First-principles data

RuNb2N [P-6m2]; HSEsol; volume of the unit cell: 52.18 Å³; number of atoms in the cell: 4
Pd5Te6 [C2/m]; DFT-r2SCAN; volume of the unit cell (22 atoms): 523.6 Å³
Pb3SeTe2 [P-3m1]; vdW-DF3-opt2; volume of the unit cell: 195.4 Å³; number of atoms in the cell: 6
CsScO2 [R3m]; DFT-PBEsol; volume of the unit cell (hexagonal axes, 12 atoms): 189.0 Å³
SnGaBa [P3m1]; DFT-r2SCAN; volume of the unit cell (Z = 1): 95.97 Å³; volume per atom: 31.99 Å³
Co4Li3O7 [Cm]; r2SCAN+U; volume of the unit cell: 231.0 Å³; number of atoms in the cell: 28; volume per atom: 8.250 Å³
Ag2Lu [I4/mmm]; HSE06+D3; volume of the unit cell (6 atoms): 115.9 Å³
alpha-Ta; rev-vdW-DF2; volume of the unit cell (2 atoms): 35.97 Å³; volume per atom: 17.98 Å³
Ba2AgHg4Sb3 [P-4m2]; PET-OMat-S (machine-learned potential) (remark: doubtful: it relaxed to a cell whose proportions differ from the given one's by over 8%); volume of the unit cell (10 atoms): 308.3 Å³
Ta3W3Li4 [Amm2]; HISS; volume of the unit cell (20 atoms): 342.1 Å³
WIr2 [Cmcm]; DFT-r2SCAN; volume of the unit cell: 175.6 Å³; number of formula units Z: 4
As4Se3SBr4 [Cm]; HSE06+D3; volume of the unit cell: 663.5 Å³; number of atoms in the cell: 24; volume per atom: 27.65 Å³
In2SnSe4 [I-4m2]; PET-OMat-S (machine-learned potential); volume of the unit cell: 384.7 Å³; number of atoms in the cell: 14
TaKSb2O6 [P-3m1]; DFT-r2SCAN; volume of the unit cell: 198.2 Å³; number of atoms in the cell: 10
zinc-blende BeO; MS2; volume of the unit cell: 54.47 Å³; number of formula units Z: 4
Mo5W4Al [P4/mmm]; DFT-r2SCAN; volume of the unit cell (Z = 1): 157.1 Å³